Q: What does DFT-r2SCAN give for the Fe-Co compound Fe₇Co (space group R3̄m)?
A: The lowest zone-centre optic mode frequency (negative when imaginary) is 162.4 1/cm.

Task: estimate the DFT (LDA) result for Sr₃STe₂ (space group P3̄m1).
Answer: lowest zone-centre optic mode frequency (negative when imaginary) 70.62 1/cm

Q: What does HISS give for Y₂C₃N₆ (space group C2/m)?
A: The lowest zone-centre optic mode frequency (negative when imaginary) is 113.3 1/cm.

Q: What does PET-OMat-S (machine-learned potential) give for the scandium gallium aluminum nitride ScGaAlN₃ (space group P3m1)?
A: The lowest zone-centre optic mode frequency (negative when imaginary) is 125.0 1/cm, the κl,avg (300 K) is 7.371 W/m·K, the lattice thermal conductivity perpendicular to the c axis at 300 K is 7.862 W/m·K, the phonon thermal conductivity along the c-axis at 300 K is 6.391 W/m·K and the directionally averaged lattice thermal conductivity at 300 K without isotope scattering is 7.394 W/m·K.

Task: estimate the PET-MAD-S 1.6 (machine-learned potential) result for MgPbSSe (space group P4/mmm).
Answer: lowest zone-centre optic mode frequency (negative when imaginary) -134.5 1/cm

Task: estimate the DFT (LDA) result for Cs₂CdCl₃I (space group I4mm).
Answer: lowest zone-centre optic mode frequency (negative when imaginary) 36.70 1/cm

Task: estimate the DFT-r2SCAN result for Ga₇AlN₅As₃ (space group P3m1) ((0001) plane strained biaxially by -4.5%).
Answer: lowest zone-centre optic mode frequency (negative when imaginary) 41.86 1/cm

Task: estimate the DFT-PBEsol result for the V-Rh compound VRh (space group P2/m) ((001) plane strained biaxially by +2%).
Answer: lowest zone-centre optic mode frequency (negative when imaginary) 116.4 1/cm

Task: estimate the DFT-PBEsol result for Ti2NiB2 (space group Cmmm).
Answer: lowest zone-centre optic mode frequency (negative when imaginary) 213.3 1/cm

Q: What does DFT-r2SCAN give for NaLuAs₂O₇ (space group C2)?
A: The lowest zone-centre optic mode frequency (negative when imaginary) is 19.82 1/cm, the average electronic part of the relative permittivity is 2.957 and the long-wavelength index of refraction (isotropic average) is 1.720.

Q: What does GAM give for HgZn3STe3 (space group P3m1) (+1.6% biaxial strain in the (10-10) plane)?
A: The lowest zone-centre optic mode frequency (negative when imaginary) is 23.48 1/cm.

Q: What does MACE-MPA-0 (machine-learned potential) give for the lead mercury magnesium telluride PbHg₂MgTe₄ (space group I4̄)?
A: The lowest zone-centre optic mode frequency (negative when imaginary) is 12.43 1/cm.